Ag<sub>2</sub>Al<sub>7</sub>Zr<sub>3</sub> in No. 166 was studied in r²SCAN, where its CIELAB lightness equals 79, its CIELAB red-green coordinate a* equals -1, its b* equals 0.00 and its C*<sub>ab</sub> equals 1.
Within r²SCAN, Ga<sub>2</sub>Ni<sub>5</sub>Sn in No. 139 is found to have a CIELAB lightness of 80, a CIELAB red-green coordinate a* of -1, a b* of 14 and a C*<sub>ab</sub> of 14.
Within r²SCAN, Ag<sub>2</sub>Pd<sub>3</sub>Se<sub>2</sub> in No. 12 is found to have a CIELAB lightness of 75, a CIELAB red-green coordinate a* of 3, a b* of 9 and a C*<sub>ab</sub> of 10.
ZrNbAl2 in P4/mmm was studied in r²SCAN, where its CIELAB lightness equals 74, its CIELAB red-green coordinate a* equals 4, its b* equals -1 and its C*<sub>ab</sub> equals 4.